Simulation summary

Li5RhO4 (P2/m, No. 10) by r²SCAN => field gradient Vzz (Rh) -7.77 ×10²¹ V/m², field gradient's asymmetry (Rh) 0.08
VRh4Zn2Ga (P4/mmm) by r²SCAN => field gradient Vzz (Ga) -0.47 ×10²¹ V/m², field gradient's asymmetry (Ga) 0.00, quadrupole coupling size (Ga) 1.96 MHz, highest NQR line (Ga) 0.978 MHz
YSc2Ni (Pnma, No. 62) by r²SCAN => field gradient Vzz (Y) -4.19 ×10²¹ V/m², field gradient's asymmetry (Y) 0.88, field gradient Vzz (Sc) 2.13 ×10²¹ V/m², field gradient's asymmetry (Sc) 0.45, quadrupole coupling size (Sc) 11.3 MHz, highest NQR line (Sc) 2.37 MHz
AgInSeS (Cc, No. 9) by r²SCAN+rVV10 => field gradient Vzz (Se) -16.8 ×10²¹ V/m², field gradient's asymmetry (Se) 0.63, field gradient Vzz (S) -6.61 ×10²¹ V/m², field gradient's asymmetry (S) 0.81, quadrupole coupling size (S) 11.1 MHz, highest NQR line (S) 6.12 MHz
KTi6S8 (P-3, No. 147) by r²SCAN => field gradient Vzz (K) 4.01 ×10²¹ V/m², field gradient's asymmetry (K) 0.00, quadrupole coupling size (K) 5.84 MHz, highest NQR line (K) 2.92 MHz, field gradient Vzz (Ti) -2.40 ×10²¹ V/m², field gradient's asymmetry (Ti) 0.98
Mn2(PO4)F (C2/c) by r²SCAN+U => field gradient Vzz (P) 0.43 ×10²¹ V/m², field gradient's asymmetry (P) 0.72, field gradient Vzz (F) 3.05 ×10²¹ V/m², field gradient's asymmetry (F) 0.40
In2TiTa2S6 (C2/m) by r²SCAN => field gradient Vzz (In) -21.7 ×10²¹ V/m², field gradient's asymmetry (In) 0.43, quadrupole coupling size (In) 406 MHz, highest NQR line (In) 66.6 MHz, field gradient Vzz (Ti) -2.22 ×10²¹ V/m², field gradient's asymmetry (Ti) 0.89
YGa (Cmcm, No. 63) by r²SCAN => field gradient Vzz (Y) 1.80 ×10²¹ V/m², field gradient's asymmetry (Y) 0.31, field gradient Vzz (Ga) 3.04 ×10²¹ V/m², field gradient's asymmetry (Ga) 1, quadrupole coupling size (Ga) 12.6 MHz, highest NQR line (Ga) 7.25 MHz
ZrNb3Ir6 (P21/m, No. 11) by r²SCAN => field gradient Vzz (Zr) -2.49 ×10²¹ V/m², field gradient's asymmetry (Zr) 0.52, quadrupole coupling size (Zr) 10.6 MHz, highest NQR line (Zr) 3.04 MHz
GdMn2Ge2 (I4/mmm, No. 139) by r²SCAN => field gradient Vzz (Gd) -2.45 ×10²¹ V/m², field gradient's asymmetry (Gd) 0.88, quadrupole coupling size (Gd) 75.2 MHz, highest NQR line (Gd) 42.1 MHz, field gradient Vzz (Mn) -0.41 ×10²¹ V/m², field gradient's asymmetry (Mn) 0.71
LaIn2Ga2 (I4/mmm, No. 139) by r²SCAN => field gradient Vzz (La) 5.09 ×10²¹ V/m², field gradient's asymmetry (La) 0.00, quadrupole coupling size (La) 25.4 MHz, highest NQR line (La) 5.43 MHz, field gradient Vzz (In) -6.31 ×10²¹ V/m², field gradient's asymmetry (In) 0.00
CaEu3V4O12 (Pm, No. 6) by r²SCAN+U => field gradient Vzz (Ca) -2.30 ×10²¹ V/m², field gradient's asymmetry (Ca) 0.29, quadrupole coupling size (Ca) 2.27 MHz, highest NQR line (Ca) 0.482 MHz
C12H16B2Mg (P21/c) by r²SCAN+rVV10 => field gradient Vzz (Mg) -1.66 ×10²¹ V/m², field gradient's asymmetry (Mg) 0.43, quadrupole coupling size (Mg) 7.97 MHz, highest NQR line (Mg) 2.31 MHz, field gradient Vzz (B) 3.17 ×10²¹ V/m², field gradient's asymmetry (B) 0.05
Cs2PdTeS (Imm2, No. 44) by r²SCAN+rVV10 => field gradient Vzz (Cs) 8.10 ×10²¹ V/m², field gradient's asymmetry (Cs) 0.61, quadrupole coupling size (Cs) 0.672 MHz, highest NQR line (Cs) 0.138 MHz, field gradient Vzz (Te) -35.0 ×10²¹ V/m², field gradient's asymmetry (Te) 0.19
ScRh4Zn3 (R-3m, No. 166) by r²SCAN => field gradient Vzz (Sc) -0.09 ×10²¹ V/m², field gradient's asymmetry (Sc) 0.00, quadrupole coupling size (Sc) 0.473 MHz, highest NQR line (Sc) 0.101 MHz
NiRh2Se4 (C2/m, No. 12) by r²SCAN => field gradient Vzz (Ni) -2.59 ×10²¹ V/m², field gradient's asymmetry (Ni) 0.41, quadrupole coupling size (Ni) 10.1 MHz, highest NQR line (Ni) 5.21 MHz, field gradient Vzz (Rh) 1.92 ×10²¹ V/m², field gradient's asymmetry (Rh) 0.97
Ra2CuBr6 (P21/c) by r²SCAN+U+rVV10 => field gradient Vzz (Ra) 7.99 ×10²¹ V/m², field gradient's asymmetry (Ra) 0.89, field gradient Vzz (Cu) -12.2 ×10²¹ V/m², field gradient's asymmetry (Cu) 0.07, quadrupole coupling size (Cu) 64.8 MHz, highest NQR line (Cu) 32.4 MHz
Sc2O2S (P-3m1) by r²SCAN => field gradient Vzz (Sc) 0.71 ×10²¹ V/m², field gradient's asymmetry (Sc) 0.00, quadrupole coupling size (Sc) 3.75 MHz, highest NQR line (Sc) 0.804 MHz, field gradient Vzz (O) -1.90 ×10²¹ V/m², field gradient's asymmetry (O) 0.00
Sr2Pd3GaGe4 (P-4m2, No. 115) by r²SCAN => field gradient Vzz (Sr) 2.67 ×10²¹ V/m², field gradient's asymmetry (Sr) 0.68, quadrupole coupling size (Sr) 19.7 MHz, highest NQR line (Sr) 3.15 MHz, field gradient Vzz (Ga) -4.09 ×10²¹ V/m², field gradient's asymmetry (Ga) 0.00
C4H8Br2CdO4Pb2 (P-1) by r²SCAN+rVV10 => field gradient Vzz (Cd) -4.59 ×10²¹ V/m², field gradient's asymmetry (Cd) 0.31
BaCaLa2Ir (P4/mmm, No. 123) by r²SCAN => field gradient Vzz (Ba) 1.82 ×10²¹ V/m², field gradient's asymmetry (Ba) 0.00, quadrupole coupling size (Ba) 10.4 MHz, highest NQR line (Ba) 5.20 MHz, field gradient Vzz (Ca) -6.65 ×10²¹ V/m², field gradient's asymmetry (Ca) 0.00
NaBS2 (sodium metathioborate) (R-3c, No. 167) by r²SCAN => field gradient Vzz (Na) 0.29 ×10²¹ V/m², field gradient's asymmetry (Na) 0.03, quadrupole coupling size (Na) 0.726 MHz, highest NQR line (Na) 0.363 MHz, field gradient Vzz (B) 2.37 ×10²¹ V/m², field gradient's asymmetry (B) 0.41
LiAg2Cl4 (Imma, No. 74) by r²SCAN => field gradient Vzz (Li) -0.071 ×10²¹ V/m², field gradient's asymmetry (Li) 0.14, quadrupole coupling size (Li) 0.068 MHz, highest NQR line (Li) 0.034 MHz
PaCuP2 (I4/mmm, No. 139) by r²SCAN => field gradient Vzz (Cu) -0.86 ×10²¹ V/m², field gradient's asymmetry (Cu) 0.00, quadrupole coupling size (Cu) 4.55 MHz, highest NQR line (Cu) 2.28 MHz